Simulation summary

Task: estimate the SevenNet-l3i5 (machine-learned potential) result for AlInSc2N4 in P2/m, No. 10.
Answer: cell volume V 90.09 Å³, number of formula units Z 1 and volume per atom 11.26 Å³

Q: What does r2SCAN give for AlFeMn2 in Imm2, No. 44?
A: The volume of the unit cell (Z = 2) is 103.6 Å³.

Task: estimate the PBEsol result for ZnPb4Se2Te3 in R3m, No. 160.
Answer: unit cell volume (hexagonal axes, 30 atoms) 877.1 Å³

Q: What does rev-vdW-DF2 give for HfIn2Se3 in P2_1/m, No. 11?
A: The unit-cell volume is 327.3 Å³, the number of formula units Z is 2 and the volume per atom is 27.28 Å³.

Q: What does r2SCAN give for Cs2InCl5 in I4mm?
A: The unit cell volume (Z = 2) is 582.6 Å³.

Task: estimate the r2SCAN+rVV10+SOC result for InTa3 in P4/mmm, No. 123.
Answer: cell volume V 73.95 Å³ and number of formula units Z 1

Task: estimate the MACE-MPA-0 (a learned potential that was trained on PBE), at its own relaxed structure and not DFT's result for tetragonal Zn3P2.
Answer: unit-cell volume 758.4 Å³, number of formula units Z 8 and volume per atom 18.96 Å³

Q: What does r2SCAN give for TaLuMg2O6 in R3, No. 146?
A: The unit cell volume (hexagonal axes) is 343.3 Å³ and the number of formula units Z is 3.

Q: What does MACE-MPA-0 (machine-learned potential) give for Y2Ge3N4O3 in P-421m?
A: The unit cell volume is 320.9 Å³ and the number of atoms in the cell is 24.

Task: estimate the r2SCAN+rVV10 result for SiNH in R3m, No. 160.
Answer: unit-cell volume (hexagonal axes) 99.81 Å³ and number of atoms in the cell 9

Q: What does r2SCAN+D3(BJ)-ATM give for Ca2SrTe3 in Immm, No. 71?
A: The cell volume is 403.7 Å³, the number of formula units Z is 2 and the volume per atom is 33.64 Å³.

Q: What does PBE+U give for Rh5Eu12Sb in Immm, No. 71?
A: The unit-cell volume is 1099 Å³, the number of atoms in the cell is 36 and the volume per atom is 30.53 Å³.

Task: estimate the LDA result for NbGe2 in Pnma, No. 62.
Answer: cell volume (12 atoms) 196.1 Å³ and volume per atom 16.34 Å³

Task: estimate the r2SCAN result for La4CoGa2 in P21/m.
Answer: unit cell volume (Z = 2) 386.7 Å³ and volume per atom 27.62 Å³

Task: estimate the PBE result for ordered PbZr0.5Ti0.5O3 in R3m, No. 160.
Answer: conventional cell volume (hexagonal axes, 30 atoms) 416.0 Å³

Task: estimate the MACE-MPA-0 (machine-learned potential) result for CuYMgP2 in Cm, No. 8.
Answer: unit cell volume (Z = 2) 191.8 Å³ and volume per atom 19.18 Å³

Task: estimate the r2SCAN+rVV10+SOC result for CaH2S2 in P-3m1, No. 164.
Answer: unit cell volume (5 atoms) 94.91 Å³

Task: estimate the r2SCAN result for Sn3Pb2Si in P3m1.
Answer: volume of the conventional unit cell (12 atoms) 415.2 Å³

Q: What does r2SCAN give for K5Rb3O4 in Cm, No. 8?
A: The unit cell volume is 554.4 Å³ and the number of formula units Z is 2.

Task: estimate the r2SCAN result for Sn4PbS5 in I4/mmm, No. 139.
Answer: cell volume V (20 atoms) 501.3 Å³

Q: What does r2SCAN give for Zn3Ni2Ru in P4/mmm, No. 123?
A: The unit-cell volume (Z = 1) is 72.99 Å³ and the volume per atom is 12.17 Å³.

Q: What does optB88-vdW give for Mg2SrTe3 in P-3m1, No. 164?
A: The unit cell volume (Z = 1) is 182.2 Å³ and the volume per atom is 30.36 Å³.

Task: estimate the r2SCAN+rVV10 result for Tl4HSCl3 in R3m, No. 160.
Answer: conventional cell volume (hexagonal axes, 27 atoms) 705.8 Å³ and volume per atom 26.14 Å³

Task: estimate the r2SCAN result for SnRhS in P2_1/c, No. 14.
Answer: cell volume V 224.9 Å³ and number of atoms in the cell 12

Q: What does r2SCAN give for CrMn3Na3S8 in R-3m, No. 166?
A: The unit-cell volume (hexagonal axes, Z = 3) is 857.7 Å³ and the volume per atom is 19.06 Å³.

Q: What does revPBE give for ZnNi2C in Fm-3m, No. 225?
A: The unit cell volume (Z = 4) is 167.0 Å³ and the volume per atom is 10.43 Å³.

Task: estimate the r2SCAN+D4 result for InKO2 in P6_3/mmc, No. 194.
Answer: cell volume V 114.8 Å³ and number of formula units Z 2

Task: estimate the r2SCAN result for NbRu2Zn in Immm.
Answer: cell volume (8 atoms) 116.0 Å³

Task: estimate the r2SCAN+rVV10 result for In3Tl2NaBr6 in C2/m, No. 12.
Answer: cell volume V 801.1 Å³ and number of formula units Z 2

Task: estimate the PBEsol result for NaCl-type RbH.
Answer: unit cell volume (8 atoms) 208.2 Å³

Task: estimate the r2SCAN+rVV10 result for Os2Cs4O3Br9 in I4/mmm, No. 139.
Answer: unit-cell volume (72 atoms) 2296 Å³

Task: estimate the r2SCAN result for Ag4BaO3 in P1, No. 1.
Answer: unit cell volume 1360 Å³, number of atoms in the cell 80 and volume per atom 17.00 Å³